DFT results

| crystal | symmetry | case | method | remark | result | observed |
|---|---|---|---|---|---|---|
| CoPtxSn1−xF6 (x = 0.25) | R-3 | chemically disordered alloy | r2SCAN+U | - | mixing energy 0.7 meV/atom; interaction parameter 0.030 eV per shared site; net spin moment 0.00 μB/atom; density 4.92 g/cm³; volume above Vegard's law -0.3 % | - |
| rutile SnO2 | P42/mnm | - | derived from DFT (r2SCAN) | - | band gap of the r2SCAN run from which G0W0 starts 1.85 eV | - |
| Cs3Rb2UO6 | C2/m | - | r2SCAN | - | field gradient Vzz (Rb) 8.89 ×10²¹ V/m²; field gradient's asymmetry (Rb) 0.14; quadrupole coupling size (Rb) 28.7 MHz; highest NQR line (Rb) 14.4 MHz | - |
| Cu2CdSiSeS3 | Cm | - | HSE06 | - | calculated least direct gap 2.10 eV; density 4.55 g/cm³; energy above competing phases 7 meV/atom | - |
| RhPtBi2 | P-3m1 | - | r2SCAN | - | field gradient Vzz (Rh) -3.07 ×10²¹ V/m²; field gradient's asymmetry (Rh) 0.00; field gradient Vzz (Bi) 12.2 ×10²¹ V/m²; field gradient's asymmetry (Bi) 0.00; quadrupole coupling size (Bi) 124 MHz; highest NQR line (Bi) 20.7 MHz | - |
| Cs2FeAlSe4 | C2 | - | r2SCAN+rVV10 | - | energy above hull 41 meV/atom; cohesive energy 3.77 eV/atom; density 4.18 g/cm³ | - |
| Sr2Si2Se5 | P21/c | As_{Se} defect, site 4e at 0.09 0.08 0.94 | r2SCAN+rVV10 with HSE06 band edges | - | zero phonon line (electron capture at charge 0) 1.91 eV; relaxation energy (electron capture at charge 0) 0.43 eV; mean phonon energy (electron capture at charge 0) 29 meV; lower bound on the Huang Rhys factor (electron capture at charge 0) 14.7; classical barrier to nonradiative capture (electron capture at charge 0) 1.26 eV; emission peak if radiative (electron capture at charge 0) 1.48 eV | - |
| CaMg2Au4 | I4/mmm | - | r2SCAN | - | elastic constant (C11) 143 GPa; elastic constant (C12) 81.0 GPa; elastic constant (C13) 47.1 GPa; elastic constant (C33) 135 GPa; elastic constant (C44) 19.2 GPa; elastic constant (C66) 31.1 GPa | - |
| Cs3Eu2I2Br5 | I4/mmm | - | r2SCAN+rVV10 | - | effective density of valence states at 300 K 1.2e+21 per cm³; distance to the next valence band of its spin 0.00 eV | - |
| Sr2Ag5Zn4 | Fmmm | - | r2SCAN | - | formation energy -0.2 eV per atom | - |
| rhombohedral Se | R-3 | at 1.5 GPa | rev-vdW-DF2 | doubtful | hole mass (harmonic mean over directions) 0.269 m_e | Se (trigonal, P3121) at ambient pressure: hole mass 1.4 m_e (density-of-states) |
| Heusler Ir2MnGa | - | (111) surface plane, terminated by a half-occupied layer of Ga over Ir | r2SCAN | - | moment within spheres of topmost atoms (Mn) 3.62 μB | - |
| ordered Hf0.25Zr0.75Se2 | R-3m | - | r2SCAN+rVV10 | without LO-TO splitting | highest zone-center phonon frequency 261 cm⁻¹ | - |
| Ti2CrCu | P4/mmm | - | r2SCAN | - | field gradient Vzz (Ti) 0.53 ×10²¹ V/m²; field gradient's asymmetry (Ti) 0.00; quadrupole coupling size (Ti) 3.16 MHz; highest NQR line (Ti) 0.677 MHz; field gradient Vzz (Cr) 2.91 ×10²¹ V/m²; field gradient's asymmetry (Cr) 0.00 | - |
| Ba2Zn3In4Sn | P-4m2 | - | r2SCAN | - | mean Bader charge (Ba) 1.23 e; mean Bader charge (Zn) -0.32 e; mean Bader charge (In) -0.27 e; mean Bader charge (Sn) -0.42 e | - |
| KH3Se2O6 | Pbcn | - | r2SCAN+rVV10 | - | mean Bader basin volume (K) 18.9 Å³; mean Bader basin volume (H) 1.3 Å³; mean Bader basin volume (Se) 15.3 Å³; mean Bader basin volume (O) 16.2 Å³ | - |